DFT results

formula; functional; remark; result
monoclinic PrNbO4 (22-1) with an InSe (0001) (P6_3/mmc) overlayer; r2SCAN+rVV10 with HSE06 band edges; 4f levels left out; "valence band offset ΔEv (positive if lower in PrNbO4) 1.98 eV; conduction band offset ΔEc (positive if lower in PrNbO4) -2.14 eV"
cubic Ge (110) with a tetragonal ThOS (001) overlayer, fit 2; r2SCAN+rVV10 with HSE06 band edges; -; "valence band offset ΔEv (positive if lower in Ge) -1.76 eV; conduction band offset ΔEc (positive if lower in Ge) -0.582 eV"
I-42d MgGeAs2(100) on P-4m2 AlInP2(001) [zincblende (100)], fit 4; r2SCAN+rVV10 with HSE06 band edges; not checked against measurements; "valence band offset ΔEv (positive if lower in AlInP2) 0.36 eV; conduction band offset ΔEc (positive if lower in AlInP2) -0.31 eV"
monoclinic Ba2TiO4 (10-1) with a cubic GaSb (110) overlayer; r2SCAN+rVV10 with HSE06 band edges; -; "valence band offset ΔEv (positive if lower in Ba2TiO4) 3.53 eV; conduction band offset ΔEc (positive if lower in Ba2TiO4) -1.62 eV"
P3221 SiO2(10-10) on Pnma BaI2(101); r2SCAN+rVV10 with HSE06 band edges; -; "valence band offset ΔEv (positive if lower in BaI2) -2.58 eV; conduction band offset ΔEc (positive if lower in BaI2) 1.39 eV"
trigonal CaIr2P2 (10-10) with a cubic HoN (100) overlayer; r2SCAN+rVV10 with HSE06 band edges; 4f levels left out; "valence band offset ΔEv (positive if lower in CaIr2P2) -0.71 eV; conduction band offset ΔEc (positive if lower in CaIr2P2) -0.56 eV"
Pa-3 RuS2(100) on Fd-3m ZnGa2O4(100); r2SCAN+rVV10 with HSE06 band edges; -; "valence band offset ΔEv (positive if lower in ZnGa2O4) 1.84 eV; conduction band offset ΔEc (positive if lower in ZnGa2O4) -0.826 eV"
orthorhombic Sb2Se3 (101) with an orthorhombic ZnSb (100) overlayer; r2SCAN+rVV10 with HSE06 band edges; -; valence band offset ΔEv (positive if lower in Sb2Se3) 1.00 eV
F-43m TiCoSb(100) on P4/nmm CaHCl(001); r2SCAN+rVV10 with HSE06 band edges; -; "valence band offset ΔEv (positive if lower in CaHCl) 2.85 eV; conduction band offset ΔEc (positive if lower in CaHCl) -0.677 eV"
R-3m KDyS2(0001) on Cmcm Ta3N5(001); r2SCAN+rVV10 with HSE06 band edges; 4f levels left out; "valence band offset ΔEv (positive if lower in Ta3N5) 0.376 eV; conduction band offset ΔEc (positive if lower in Ta3N5) 1.30 eV"
cubic AlP (100) with a hexagonal InN (10-10) overlayer; r2SCAN+rVV10 with HSE06 band edges; -; "valence band offset ΔEv (positive if lower in AlP) -0.437 eV; conduction band offset ΔEc (positive if lower in AlP) -2.02 eV"
I4/mcm RbN3(100) on C2/c Nb2O5(001); r2SCAN+rVV10 with HSE06 band edges; -; "valence band offset ΔEv (positive if lower in Nb2O5) 0.99 eV; conduction band offset ΔEc (positive if lower in Nb2O5) 2.45 eV"
cubic Tl2PtCl6 (111) with a cubic Rb2PtCl6 (111) overlayer; r2SCAN+rVV10 with HSE06 band edges; -; "valence band offset ΔEv (positive if lower in Tl2PtCl6) -0.394 eV; conduction band offset ΔEc (positive if lower in Tl2PtCl6) 0.0607 eV"
rhombohedral Ba2BiSbO6 (10-11) with a hexagonal GaN (10-10) overlayer; r2SCAN+rVV10 with HSE06 band edges; -; "valence band offset ΔEv (positive if lower in Ba2BiSbO6) -0.345 eV; conduction band offset ΔEc (positive if lower in Ba2BiSbO6) 0.153 eV"
tetragonal CdSiAs2 (101) with a tetragonal CuInSe2 (101) overlayer; r2SCAN+rVV10 with HSE06 band edges; this method missed its lab check; "valence band offset ΔEv (positive if lower in CdSiAs2) -0.43 eV; conduction band offset ΔEc (positive if lower in CdSiAs2) -1.14 eV"
tetragonal InGaP2 (112) [zincblende (110)] with a tetragonal Ga2AsP (112) [zincblende (110)] overlayer, fit 2; r2SCAN+rVV10; not checked against measurements; "valence band offset ΔEv (positive if lower in InGaP2) 0.15 eV; conduction band offset ΔEc (positive if lower in InGaP2) 0.16 eV"